r2SCAN+U+rVV10 predicts that Cs₂CoVCl₆ (space group P3̄m1) has a ρ_calc of 3.70 g/cm^3 and a ΔE vs. competing phases of -10 meV/atom.
PET-OMAD-S (machine-learned potential) gives Hf3ZrSi4Se2S2 (space group I4mm) a G_Hill of 78.95 GPa, an aggregate Young's modulus Y (VRH) of 195.7 GPa, a maximum zone-centre vibrational frequency of the computational cell of 384.1 cm^-1, a ΔE_mix vs. P4mm Zr₂Si₂SeS and P4mm Hf₂Si₂SeS of 0.458 meV/atom, a Poisson's ratio from the Hill-averaged bulk and shear moduli of 0.240 and a polycrystalline P-wave velocity of 5.431 km/s.
HSE06@PBE predicts that ordered InP₀.₇₅As₀.₂₅ (space group P4̄m2) has a computed band-gap energy of 1.0 eV.
DFT (LDA) predicts that a 2D sheet of molybdenum(IV) telluride has an electron affinity of 3.9 eV.